DFT (r2SCAN) predicts that Cu3AuSn (space group P213) has a states at the Fermi level per eV per atom of its element (Cu 3d) of 0.095, a states at the Fermi level per eV per atom of its element (Au 5d) of 0.13, a states at the Fermi level per eV per atom of its element (Sn 5s) of 0.15 and a states at the Fermi level per eV per atom of its element (Sn 5p) of 0.40.
DFT (r2SCAN) gives the Ca-La-Rh compound Ca2LaRh (space group No. 62) a states at the Fermi level per eV per atom of its element (Ca 3d) of 0.32, a states at the Fermi level per eV per atom of its element (La 5d) of 0.93, a states at the Fermi level per eV per atom of its element (La 4f) of 0.035 and a states at the Fermi level per eV per atom of its element (Rh 4d) of 0.17.